Calculated properties

compound  symmetry  functional  result
Be2SeTe  P-4m2  PBEsol  volume of the unit cell 77.72 Å³; number of formula units Z 1
TcAgF6  R-3  PET-MAD-S 1.6 (machine-learned potential)  unit-cell volume (hexagonal axes) 347.8 Å³; number of atoms in the cell 24; volume per atom 14.49 Å³